crystal & space group & system & method & remark & result \\
\hline
petedunnite (ZnCaSi2O6) & C2/c & Si antisite on the Zn site & r2SCAN with HSE06 band edges & further charges may be stable & (2+/0) transition level above the valence band 5.04 eV; (2+/0) transition level below the conduction band 1.14 eV \\
tetragonal AgFe8 & I4/mmm & (001) in-plane biaxial strain of -3.6%, no out-of-plane cell relaxation & DFT-PBEsol & - & net spin moment 1.96 μB per atom \\